Task: estimate the r2SCAN meta-GGA result for orthorhombic MnMoN2 (space group Pbcm, orthorhombic).
Answer: unit cell volume (Z = 4) 160.8 Å³

Q: What does r2SCAN+D4 give for C3H2N2S (space group P1)?
A: The conventional cell volume (16 atoms) is 234.2 Å³.

Task: estimate the r2SCAN meta-GGA result for rhombohedral NaLaTe2 (space group R-3m, rhombohedral).
Answer: unit cell volume (hexagonal axes, Z = 3) 419.4 Å³ and volume per atom 34.95 Å³

Task: estimate the HSE06 hybrid DFT result for D022 tantalum trialuminide (space group I4/mmm, tetragonal).
Answer: unit cell volume 125.0 Å³, number of atoms in the cell 8 and volume per atom 15.63 Å³

Q: What does r2SCAN meta-GGA give for monoclinic Hf2SnBiSb2 (space group Cm, monoclinic)?
A: The unit cell volume is 588.7 Å³, the number of atoms in the cell is 24 and the volume per atom is 24.53 Å³.

Task: estimate the r2SCAN meta-GGA result for KBa3Sr4Ir4Ta4O24 (space group P-42m).
Answer: conventional cell volume (40 atoms) 515.6 Å³ and volume per atom 12.89 Å³

Task: estimate the r2SCAN meta-GGA result for orthorhombic AlNbRu4Co2 (space group Pmm2, orthorhombic).
Answer: cell volume V (Z = 1) 106.0 Å³ and volume per atom 13.25 Å³

Q: What does vdW-DF2 give for L12 Ni3Ge (space group Pm-3m)?
A: The unit cell volume (4 atoms) is 49.89 Å³.

Q: What does r2SCAN meta-GGA give for Na3Os5Pb2 (space group P4/nmm)?
A: The unit cell volume is 493.2 Å³, the number of atoms in the cell is 20 and the volume per atom is 24.66 Å³.

Q: What does r2SCAN meta-GGA give for Cd4Ni3O10 (space group P21/c)?
A: The unit-cell volume (34 atoms) is 375.4 Å³.

Q: What does EAM (force field) give for fcc platinum?
A: The unit cell volume (4 atoms) is 60.24 Å³ and the volume per atom is 15.06 Å³.

Task: estimate the r2SCAN meta-GGA result for tetragonal Nb3Os (space group P4/mmm, tetragonal).
Answer: conventional cell volume (Z = 1) 67.12 Å³

Task: estimate the HSEsol result for orthorhombic Rh5Ag (space group Cmmm, orthorhombic).
Answer: volume of the unit cell (Z = 2) 164.9 Å³

Task: estimate the SevenNet-0 (machine-learned potential) result for hexagonal Hf3Rh2PtAl3 (space group P-62m, hexagonal) (remark: doubtful: it relaxed to a cell whose proportions differ from the given one's by over 8%).
Answer: cell volume V 153.5 Å³ and number of formula units Z 1

Q: What does r2SCAN meta-GGA give for tetragonal Zn4HfSiO8 (space group I-4, tetragonal)?
A: The unit-cell volume (28 atoms) is 347.0 Å³.

Q: What does r2SCAN meta-GGA give for cubic SrMg (space group Pm-3m, cubic)?
A: The unit cell volume is 73.94 Å³ and the number of atoms in the cell is 2.

Q: What does GGA-PBE give for GdMg2 (space group P6/mmm)?
A: The cell volume is 79.47 Å³, the number of atoms in the cell is 3 and the volume per atom is 26.49 Å³.

Task: estimate the r2SCAN meta-GGA result for Dion–Jacobson CsBiNb2O7.
Answer: unit cell volume 343.4 Å³ and number of formula units Z 2

Task: estimate the GGA-PBEsol result for BaPt2GeBi (space group P21/m).
Answer: unit-cell volume 228.8 Å³ and number of atoms in the cell 10

Q: What does r2SCAN meta-GGA give for sulvanite-type copper vanadium telluride?
A: The cell volume V is 206.1 Å³ and the number of formula units Z is 1.

Task: estimate the rev-vdW-DF2 result for hexagonal FeCoSi (space group P6_3/mmc, hexagonal).
Answer: unit cell volume 65.24 Å³ and number of formula units Z 2

Q: What does r2SCAN meta-GGA give for ZnBe2S3 (space group Cc)?
A: The volume of the conventional unit cell is 767.5 Å³ and the number of atoms in the cell is 48.

Task: estimate the BEEF-vdW result for trigonal SrHgCu2As2 (space group P-3m1, trigonal).
Answer: volume of the unit cell (Z = 1) 127.6 Å³

Task: estimate the r2SCAN+D3(BJ)-ATM+SOC result for tetragonal YAlSbAsO8 (space group I-4m2, tetragonal).
Answer: cell volume 290.2 Å³ and number of atoms in the cell 24